| Formula | Space group | Method | Result |
|---|---|---|---|
| gold (Au) | Fm-3m | r2SCAN+D3(BJ) | volume of the conventional unit cell 70.02 Å³; number of atoms in the cell 4; volume per atom 17.50 Å³ |
| Y3RhIr2Zn2Sn | Amm2 | r2SCAN | cell volume V (Z = 2) 353.9 Å³ |
| RbCdP (rubidium cadmium phosphide) | P4/nmm | r2SCAN | unit cell volume 166.2 Å³; number of formula units Z 2; volume per atom 27.71 Å³ |
| LiPdAl2 intermetallic | Fm-3m | LAK | volume of the unit cell 227.8 Å³; number of formula units Z 4 |
| Sn3SiGe4 | P-43m | GFN1-xTB (tight binding) | unit cell volume 213.4 Å³; number of formula units Z 1 |
| Hg2PbSiAs4 | I-42m | PET-OMat-S (machine-learned potential) | conventional cell volume 451.2 Å³; number of formula units Z 2; volume per atom 28.20 Å³ |
| CaCP2 | R-3m | AM05 | conventional cell volume (hexagonal axes, Z = 3) 320.8 Å³; volume per atom 26.73 Å³ |
| Mo3RuN4 (molybdenum ruthenium nitride) | P-3m1 | PET-MAD-S 1.6 (machine-learned potential) | cell volume 79.37 Å³; number of atoms in the cell 8 |